{"formula": "VPd5Cu4", "sg": "Pmma, no. 51", "xc": "r2SCAN", "net magnetic moment [μB per formula unit]": 0.00}
{"formula": "Fe6PtNi", "sg": "P4/mmm", "xc": "PBEsol", "remark": "another spin order may be lower", "net magnetic moment [μB/formula unit]": 16.98}
{"formula": "kesterite Ag2ZnGeS4", "xc": "r2SCAN+rVV10", "net magnetic moment per formula unit [μB]": 0.00}
{"formula": "ReMnPt4Ga2", "sg": "R-3m", "xc": "PBE", "remark": "another spin order may be lower", "magnetic moment [μB per formula unit]": 5.67}
{"formula": "CaTiN2", "sg": "Pmmn, no. 59", "xc": "r2SCAN+rVV10", "net moment per formula unit [μB]": 0.00}
{"formula": "Mn9InGa2", "sg": "P-62m, no. 189", "xc": "LDA", "remark": "another spin order may be lower", "net moment [μB/formula unit]": 3.35}
{"formula": "CaAl2Te4", "sg": "I-4, no. 82", "xc": "r2SCAN+rVV10", "total magnetic moment [μB per formula unit]": 0.00}
{"formula": "LaPdSn", "sg": "P-62m, no. 189", "xc": "r2SCAN+rVV10", "magnetic moment per formula unit [μB]": 0.00}
{"formula": "TiC (titanium monocarbide)", "sg": "P63/mmc, no. 194", "xc": "r2SCAN", "magnetic moment per formula unit [μB]": 0.00}
{"formula": "(NF3)(CF4)", "sg": "R3m", "xc": "rev-vdW-DF2", "magnetic moment [μB per formula unit]": 0.00}
{"formula": "LaTcSi", "sg": "P4/nmm, no. 129", "xc": "PBEsol", "magnetic moment [μB per formula unit]": 0.00}
{"formula": "Sr2Nb7O10", "sg": "I4/mmm, no. 139", "xc": "r2SCAN", "total spin moment per formula unit [μB]": 0.00}
{"formula": "Mo2N (dimolybdenum nitride)", "sg": "I41/amd, no. 141", "xc": "OFR2", "net magnetic moment [μB per formula unit]": 0.00}
{"formula": "Nb4PdPt8Au2", "sg": "Cm, no. 8", "xc": "r2SCAN", "net moment per formula unit [μB]": 0.00}
{"formula": "Cd3BeTe4", "sg": "P-43m, no. 215", "xc": "r2SCAN", "magnetic moment [μB/formula unit]": 0.00}
{"formula": "CaNi2P2", "sg": "I4/mmm, no. 139", "xc": "r2SCAN", "magnetic moment [μB per formula unit]": 0.00}
{"formula": "rocksalt vanadium mononitride", "xc": "PBE0", "remark": "in its own antiferromagnetic order", "total magnetic moment [μB/formula unit]": 0.00}
{"formula": "Ti3SiO8", "sg": "P21/c, no. 14", "xc": "r2SCAN+U", "net magnetic moment [μB/formula unit]": 0.00}
{"formula": "TmFePt4", "sg": "F-43m, no. 216", "xc": "r2SCAN", "remark": "4f moments left out", "total spin moment [μB per formula unit]": 0.00}
{"formula": "Ag3MnF7", "sg": "Cm", "xc": "r2SCAN", "remark": "other calculations of this phase find no net moment", "magnetic moment [μB per formula unit]": 3.00}
{"formula": "Ti6Ga2N", "sg": "P-3m1", "xc": "r2SCAN", "magnetic moment per formula unit [μB]": 0.00}
{"formula": "Bi2SnS4", "sg": "Pnma, no. 62", "xc": "HSE06", "net magnetic moment [μB per formula unit]": 0.00}
{"formula": "Co3Au7", "sg": "C2/m", "xc": "AM05", "remark": "another spin order may be lower", "total spin moment per formula unit [μB]": 5.44}
{"formula": "K2BiRuO6", "sg": "Fm-3m, no. 225", "xc": "r2SCAN+SOC", "remark": "another spin order may be lower", "total magnetic moment per formula unit [μB]": 1.08}
{"formula": "MnCu2Ge", "sg": "Cmcm, no. 63", "xc": "r2SCAN", "remark": "another spin order may be lower", "total magnetic moment per formula unit [μB]": 3.69}
{"formula": "AgMnTiBr6", "sg": "P312, no. 149", "xc": "r2SCAN+U+rVV10", "remark": "the magnetic order is undecided", "magnetic moment [μB/formula unit]": 0.00}
{"formula": "Mg3ZnS4", "sg": "P63mc, no. 186", "xc": "r2SCANh", "total magnetic moment [μB per formula unit]": 0.00}
{"formula": "BaBi2O4", "sg": "C2/m, no. 12", "xc": "HSEsol", "magnetic moment [μB per formula unit]": 0.00}
{"formula": "ScIn(BO3)2", "sg": "R-3, no. 148", "xc": "r2SCAN", "magnetic moment [μB per formula unit]": 0.00}
{"formula": "BaMg5Ge2", "sg": "Immm", "xc": "r2SCAN", "magnetic moment [μB/formula unit]": 0.00}
{"formula": "Fe3RuAl4", "sg": "P4/mmm, no. 123", "xc": "r2SCAN", "net magnetic moment [μB/formula unit]": 0.00}
{"formula": "ZnSnF6 (zinc hexafluorostannate)", "sg": "R-3, no. 148", "xc": "r2SCAN", "net moment per formula unit [μB]": 0.00}